{"formula": "amorphous Hf70Te30 oxide", "xc": "r2SCAN+rVV10", "remark": "a learned potential made the glass", "density [g/cm³]": 7.93}
{"formula": "Zr4Co3Ga", "sg": "P4/mmm, tetragonal", "xc": "PBEsol", "density [g/cm³]": 7.844, "mean distance to the nearest neighbour [Å]": 2.728, "lattice constant a [Å]": 3.094, "lattice constant c [Å]": 13.52, "mean distance from Zr to its 13 nearest neighbours [Å]": 2.902}
{"formula": "AgScCr2O8", "sg": "I-4m2", "xc": "r2SCAN", "bulk modulus [GPa]": 111}
{"formula": "Sc7AlN8", "sg": "P4/mmm, tetragonal", "xc": "PET-OMAD-S (machine-learned potential)", "shear modulus (Hill average) [GPa]": 163.9, "Young's modulus (Hill average) [GPa]": 383.6, "elastic constant C11 [GPa]": 414.7, "elastic constant C12 [GPa]": 68.36, "elastic constant C13 [GPa]": 93.86, "elastic constant C33 [GPa]": 402.4}